Calculated properties

crystal  symmetry  method  site moments (Cu) [μB]
orthorhombic BaCu2Ge3O9·H2O  Cmcm  r²SCAN+U  0.71